formula  space group  theory  result
hexagonal Tb3FeAlS7  P63, hexagonal  r2SCAN  iron electric field gradient (Vzz) 15.4 ×10²¹ V/m²; EFG asymmetry parameter η at the Fe site 0.09; aluminum electric field gradient (Vzz) -0.21 ×10²¹ V/m²; EFG asymmetry parameter η at the Al site 0.37; modulus of the aluminum nuclear quadrupole coupling e²Qq/h 0.743 MHz; highest pure quadrupole resonance frequency of aluminum 0.217 MHz
hexagonal La3In3AlGe2  P-62m, hexagonal  r2SCAN  germanium electric field gradient (Vzz) -12.5 ×10²¹ V/m²; EFG asymmetry parameter η at the Ge site 0.00; modulus of the germanium nuclear quadrupole coupling e²Qq/h 59.2 MHz; highest pure quadrupole resonance frequency of germanium 9.87 MHz
tetragonal zinc orthotitanate (Zn2TiO4)  P4322, tetragonal  r2SCAN  titanium electric field gradient (Vzz) -0.66 ×10²¹ V/m²; EFG asymmetry parameter η at the Ti site 0.07; modulus of the titanium nuclear quadrupole coupling e²Qq/h 3.93 MHz; highest pure quadrupole resonance frequency of titanium 0.842 MHz
PtBr  R-3m  r²SCAN+rVV10  bromine electric field gradient (Vzz) -2.80 ×10²¹ V/m²; EFG asymmetry parameter η at the Br site 0.00; modulus of the bromine nuclear quadrupole coupling e²Qq/h 20.9 MHz; highest pure quadrupole resonance frequency of bromine 10.4 MHz
orthorhombic Y2FeSi2  Immm, orthorhombic  r2SCAN  yttrium electric field gradient (Vzz) -0.83 ×10²¹ V/m²; EFG asymmetry parameter η at the Y site 0.15; iron electric field gradient (Vzz) -4.69 ×10²¹ V/m²; EFG asymmetry parameter η at the Fe site 0.65; silicon electric field gradient (Vzz) 4.61 ×10²¹ V/m²; EFG asymmetry parameter η at the Si site 0.32
trigonal SrAgAu2Ga2  P-3m1, trigonal  r2SCAN  strontium electric field gradient (Vzz) -1.74 ×10²¹ V/m²; EFG asymmetry parameter η at the Sr site 0.00; modulus of the strontium nuclear quadrupole coupling e²Qq/h 12.9 MHz; highest pure quadrupole resonance frequency of strontium 2.14 MHz; silver electric field gradient (Vzz) 3.71 ×10²¹ V/m²; EFG asymmetry parameter η at the Ag site 0.00
monoclinic TaVO4  P2/c, monoclinic  r²SCAN+U  tantalum electric field gradient (Vzz) 16.0 ×10²¹ V/m²; EFG asymmetry parameter η at the Ta site 0.44; modulus of the tantalum nuclear quadrupole coupling e²Qq/h 1226 MHz; highest pure quadrupole resonance frequency of tantalum 257 MHz; vanadium electric field gradient (Vzz) -8.01 ×10²¹ V/m²; EFG asymmetry parameter η at the V site 0.19
monoclinic AuICl4  C2/c, monoclinic  r²SCAN+rVV10  iodine electric field gradient (Vzz) 195 ×10²¹ V/m²; EFG asymmetry parameter η at the I site 0.02; modulus of the iodine nuclear quadrupole coupling e²Qq/h 3250 MHz; highest pure quadrupole resonance frequency of iodine 975 MHz
monoclinic MgInSn  P2/m, monoclinic  r2SCAN  magnesium electric field gradient (Vzz) 0.68 ×10²¹ V/m²; EFG asymmetry parameter η at the Mg site 0.51; modulus of the magnesium nuclear quadrupole coupling e²Qq/h 3.27 MHz; highest pure quadrupole resonance frequency of magnesium 0.937 MHz; indium electric field gradient (Vzz) 3.37 ×10²¹ V/m²; EFG asymmetry parameter η at the In site 0.63
orthorhombic ordered Ca3Sb0.5As1.5  Cmc21, orthorhombic  r²SCAN+rVV10  antimony electric field gradient (Vzz) 14.7 ×10²¹ V/m²; EFG asymmetry parameter η at the Sb site 0.62; modulus of the antimony nuclear quadrupole coupling e²Qq/h 193 MHz; highest pure quadrupole resonance frequency of antimony 54.4 MHz
orthorhombic K2AuTaSe4  Fddd, orthorhombic  r²SCAN+rVV10  potassium electric field gradient (Vzz) 0.48 ×10²¹ V/m²; EFG asymmetry parameter η at the K site 0.28; modulus of the potassium nuclear quadrupole coupling e²Qq/h 0.706 MHz; highest pure quadrupole resonance frequency of potassium 0.358 MHz; tantalum electric field gradient (Vzz) 4.34 ×10²¹ V/m²; EFG asymmetry parameter η at the Ta site 0.59
monoclinic Sr4Mg3Ag2  C2/m, monoclinic  r2SCAN  silver electric field gradient (Vzz) 5.32 ×10²¹ V/m²; EFG asymmetry parameter η at the Ag site 0.46
EuMn2GeN  Cmcm  r2SCAN  europium electric field gradient (Vzz) 7.80 ×10²¹ V/m²; EFG asymmetry parameter η at the Eu site 0.33; modulus of the europium nuclear quadrupole coupling e²Qq/h 170 MHz; highest pure quadrupole resonance frequency of europium 50.1 MHz; manganese electric field gradient (Vzz) -5.73 ×10²¹ V/m²; EFG asymmetry parameter η at the Mn site 0.89
tetragonal Y2NbRuSi2  P-4m2, tetragonal  r2SCAN  yttrium electric field gradient (Vzz) -3.18 ×10²¹ V/m²; EFG asymmetry parameter η at the Y site 0.02; niobium electric field gradient (Vzz) 1.60 ×10²¹ V/m²; EFG asymmetry parameter η at the Nb site 0.00; modulus of the niobium nuclear quadrupole coupling e²Qq/h 12.4 MHz; highest pure quadrupole resonance frequency of niobium 2.07 MHz
LuCuZrS4  Imma  r2SCAN  lutetium electric field gradient (Vzz) 4.19 ×10²¹ V/m²; EFG asymmetry parameter η at the Lu site 0.48; modulus of the lutetium nuclear quadrupole coupling e²Qq/h 353 MHz; highest pure quadrupole resonance frequency of lutetium 73.9 MHz; copper electric field gradient (Vzz) 0.75 ×10²¹ V/m²; EFG asymmetry parameter η at the Cu site 0.94
trigonal Cs2PuF6  P-3m1, trigonal  r²SCAN+U  cesium electric field gradient (Vzz) -4.43 ×10²¹ V/m²; EFG asymmetry parameter η at the Cs site 0.04; modulus of the cesium nuclear quadrupole coupling e²Qq/h 0.367 MHz; highest pure quadrupole resonance frequency of cesium 0.079 MHz; fluorine electric field gradient (Vzz) 3.61 ×10²¹ V/m²; EFG asymmetry parameter η at the F site 0.14
LaInTe2  R3m  r²SCAN+rVV10  lanthanum electric field gradient (Vzz) 1.00 ×10²¹ V/m²; EFG asymmetry parameter η at the La site 0.00; modulus of the lanthanum nuclear quadrupole coupling e²Qq/h 4.97 MHz; highest pure quadrupole resonance frequency of lanthanum 1.06 MHz; indium electric field gradient (Vzz) -2.72 ×10²¹ V/m²; EFG asymmetry parameter η at the In site 0.00
orthorhombic BaRhIn4  Pmma, orthorhombic  r2SCAN  barium electric field gradient (Vzz) -6.07 ×10²¹ V/m²; EFG asymmetry parameter η at the Ba site 0.57; modulus of the barium nuclear quadrupole coupling e²Qq/h 34.6 MHz; highest pure quadrupole resonance frequency of barium 18.2 MHz; rhodium electric field gradient (Vzz) -1.13 ×10²¹ V/m²; EFG asymmetry parameter η at the Rh site 0.99
orthorhombic Cs2LiScAs2  Ibam, orthorhombic  r²SCAN+rVV10  cesium electric field gradient (Vzz) -2.22 ×10²¹ V/m²; EFG asymmetry parameter η at the Cs site 0.54; modulus of the cesium nuclear quadrupole coupling e²Qq/h 0.184 MHz; highest pure quadrupole resonance frequency of cesium 0.038 MHz; lithium electric field gradient (Vzz) 0.11 ×10²¹ V/m²; EFG asymmetry parameter η at the Li site 0.49
Ba2InIrO6  Fm-3m  r2SCAN  barium electric field gradient (Vzz) 0.00 ×10²¹ V/m²; indium electric field gradient (Vzz) 0.00 ×10²¹ V/m²; iridium electric field gradient (Vzz) 0.00 ×10²¹ V/m²; oxygen electric field gradient (Vzz) 11.2 ×10²¹ V/m²; EFG asymmetry parameter η at the O site 0.00; modulus of the oxygen nuclear quadrupole coupling e²Qq/h 6.92 MHz
monoclinic HfTi2Ni2Pd2As4  Pm, monoclinic  r2SCAN  hafnium electric field gradient (Vzz) 11.2 ×10²¹ V/m²; EFG asymmetry parameter η at the Hf site 0.82; modulus of the hafnium nuclear quadrupole coupling e²Qq/h 909 MHz; highest pure quadrupole resonance frequency of hafnium 181 MHz
GdFe2AsN  Cmcm  r2SCAN  gadolinium electric field gradient (Vzz) 10.5 ×10²¹ V/m²; EFG asymmetry parameter η at the Gd site 0.23; modulus of the gadolinium nuclear quadrupole coupling e²Qq/h 322 MHz; highest pure quadrupole resonance frequency of gadolinium 162 MHz; iron electric field gradient (Vzz) -1.49 ×10²¹ V/m²; EFG asymmetry parameter η at the Fe site 0.91
orthorhombic Y2FeNiAl4  Amm2, orthorhombic  r2SCAN  iron electric field gradient (Vzz) -1.79 ×10²¹ V/m²; EFG asymmetry parameter η at the Fe site 0.06; nickel electric field gradient (Vzz) 3.02 ×10²¹ V/m²; EFG asymmetry parameter η at the Ni site 0.06; modulus of the nickel nuclear quadrupole coupling e²Qq/h 11.8 MHz; highest pure quadrupole resonance frequency of nickel 5.92 MHz
tetragonal TiTa2Si2  P4/mbm, tetragonal  r2SCAN  titanium electric field gradient (Vzz) -0.96 ×10²¹ V/m²; EFG asymmetry parameter η at the Ti site 0.00; modulus of the titanium nuclear quadrupole coupling e²Qq/h 5.71 MHz; highest pure quadrupole resonance frequency of titanium 1.22 MHz; tantalum electric field gradient (Vzz) -4.14 ×10²¹ V/m²; EFG asymmetry parameter η at the Ta site 0.32
orthorhombic ordered W0.5Mo0.5B  Pmc21, orthorhombic  r2SCAN  tungsten electric field gradient (Vzz) -2.07 ×10²¹ V/m²; EFG asymmetry parameter η at the W site 0.16; molybdenum electric field gradient (Vzz) -1.62 ×10²¹ V/m²; EFG asymmetry parameter η at the Mo site 0.23; modulus of the molybdenum nuclear quadrupole coupling e²Qq/h 0.862 MHz; highest pure quadrupole resonance frequency of molybdenum 0.256 MHz
tetragonal YTi2Ga2  I4/mmm, tetragonal  r2SCAN  gallium electric field gradient (Vzz) -1.76 ×10²¹ V/m²; EFG asymmetry parameter η at the Ga site 0.00; modulus of the gallium nuclear quadrupole coupling e²Qq/h 7.27 MHz; highest pure quadrupole resonance frequency of gallium 3.64 MHz
orthorhombic Ba2Au3Ga5  Ibam, orthorhombic  r2SCAN  barium electric field gradient (Vzz) 3.68 ×10²¹ V/m²; EFG asymmetry parameter η at the Ba site 0.23; modulus of the barium nuclear quadrupole coupling e²Qq/h 21.0 MHz; highest pure quadrupole resonance frequency of barium 10.6 MHz
SrYMnS4  P-1  r2SCAN  strontium electric field gradient (Vzz) 3.59 ×10²¹ V/m²; EFG asymmetry parameter η at the Sr site 0.72; modulus of the strontium nuclear quadrupole coupling e²Qq/h 26.5 MHz; highest pure quadrupole resonance frequency of strontium 4.23 MHz; yttrium electric field gradient (Vzz) 5.94 ×10²¹ V/m²; EFG asymmetry parameter η at the Y site 0.74
tetragonal rubidium tetracyanoborate (RbBC4N4)  I41/a, tetragonal  r2SCAN  rubidium electric field gradient (Vzz) -1.50 ×10²¹ V/m²; EFG asymmetry parameter η at the Rb site 0.00; modulus of the rubidium nuclear quadrupole coupling e²Qq/h 4.85 MHz; highest pure quadrupole resonance frequency of rubidium 2.43 MHz; boron electric field gradient (Vzz) 0.02 ×10²¹ V/m²; EFG asymmetry parameter η at the B site 0.00
monoclinic TcBr3Cl  Cc, monoclinic  r²SCAN+rVV10  technetium electric field gradient (Vzz) 3.73 ×10²¹ V/m²; EFG asymmetry parameter η at the Tc site 0.39; modulus of the technetium nuclear quadrupole coupling e²Qq/h 11.6 MHz; highest pure quadrupole resonance frequency of technetium 1.92 MHz; chlorine electric field gradient (Vzz) 16.1 ×10²¹ V/m²; EFG asymmetry parameter η at the Cl site 0.16
cubic NpAl3  Pm-3m, cubic  r2SCAN  aluminum electric field gradient (Vzz) 2.56 ×10²¹ V/m²; EFG asymmetry parameter η at the Al site 0.00; modulus of the aluminum nuclear quadrupole coupling e²Qq/h 9.07 MHz; highest pure quadrupole resonance frequency of aluminum 2.72 MHz
rhombohedral SmCoH6  R-3m, rhombohedral  r2SCAN  cobalt electric field gradient (Vzz) -1.28 ×10²¹ V/m²; EFG asymmetry parameter η at the Co site 0.00; modulus of the cobalt nuclear quadrupole coupling e²Qq/h 13.0 MHz; highest pure quadrupole resonance frequency of cobalt 2.79 MHz; hydrogen electric field gradient (Vzz) 1.09 ×10²¹ V/m²; EFG asymmetry parameter η at the H site 0.37